First-principles data

Calculations on tungsten at the carbon position (W_C) in 3C-SiC with DD-RSH-CAM yield an E(2+/+) - E_VBM of 1.51 eV and an E_CBM - E(2+/+) of 0.95 eV.
With r2SCAN+U+rVV10, we obtain for AgCu2PuCl8 (P-1, triclinic) a mean Bader basin volume V_Bader of Ag of 19.0 Å³, a mean Bader basin volume V_Bader of Cu of 13.7 Å³, a mean Bader basin volume V_Bader of Pu of 18.0 Å³ and a mean Bader basin volume V_Bader of Cl of 28.5 Å³.
Calculations on an indium antisite on the sulfur site (In_S) in ScInS2 (R-3m, rhombohedral) (in the growth that favours it most) with r2SCAN with HSE06 band edges (remark: further charges may be stable) yield a formation energy E_f of the defect with charge -3 for a Fermi level at the top of the valence band of 3.84 eV.
With HSE, we obtain for Rb3Cu2Br2Cl5 (I4/mmm, tetragonal) a highest Cu on-site moment magnitude within atom-centered spheres of 0.67 μB.
With optB88-vdW, we obtain for Ta4S (P4/nmm, tetragonal) a sliding energy barrier of 12.02 meV/Å² and a barrier height for layer gliding (at the higher-barrier gap where there are two) of 12.02 meV/Å².
With r²SCAN, we obtain for Sc8CoPd2 (C2/m, monoclinic) a mean Bader basin volume V_Bader of Sc of 14.1 Å³, a mean Bader basin volume V_Bader of Co of 37.8 Å³ and a mean Bader basin volume V_Bader of Pd of 37.4 Å³.
Calculations on magnesium at the scandium position (Mg_Sc) in Sc2(SeO3)3 (P63/m, hexagonal) with HSE (remark: further charges may be stable) yield an acceptor ionization energy (0/-) of 0.86 eV and an E_CBM - E(0/-) of 4.85 eV.
Calculations on Bi2Se (P-3m1, trigonal) with r2SCAN+rVV10 yield an electronic density of states at the Fermi level N(E_F) of 0.47 per eV per atom.
With r2SCAN with HSE06 band edges, we obtain for the hydrogen interstitial (H_i) in beta-Cs2I4O11 (in equilibrium with the phases into which the crystal would decompose) a formation energy E_f of the defect with charge +1 for a Fermi level at the top of the valence band of -1.04 eV, a formation energy E_f of the defect with charge 0 for a Fermi level at the top of the valence band of 1.98 eV and a formation energy E_f of the defect with charge -1 for a Fermi level at the top of the valence band of 4.42 eV.
With r²SCAN, we obtain for YScRu4 (F-43m) a volume of 16.9 Å3/atom.
With rVV10, we obtain for β-pyrochlore KOs2O6 a longitudinal sound velocity of 5.93 km s⁻¹, a transverse speed of sound of 3.43 km s⁻¹ and a Debye characteristic temperature of 460 K. As measured, it has a Debye temperature of 280 K (β-pyrochlore).
Calculations on BeMg3S2Se2 (R3m) (-2.25% biaxial strain in the (10-10) plane) with M05 yield a calculated energy band gap of 4.92 eV.
Calculations on Tb2SiO4Se (Pbcm, orthorhombic) (at 300 K) with r²SCAN yield a κ_L of 2.9 W/m-K, an isotopically pure lattice thermal conductivity of 2.9 W/m-K, a polycrystalline lattice thermal conductivity (100 nm grain size) of 2.2 W/m-K, a thermal diffusivity of the lattice of 1.3 mm²/s, a C_V per unit volume of 2.21 MJ/(m³ K) and an anharmonic phonon line width in % of frequency (heat-capacity-weighted average) of 1.7.
With r²SCAN, we obtain for TiMnGe (P-62m) a volume of 15.2 Å3/atom.
With r2SCAN+D3(BJ), we obtain for a free-standing 2D crystal of Nb2Mo3Se10 (Cm, monoclinic) (1 layer) a valence band maximum below the vacuum level of 5.66 eV.
Calculations on alpha-Na2PtO3 with r²SCAN yield a heat of formation of -1.33 eV atom⁻¹.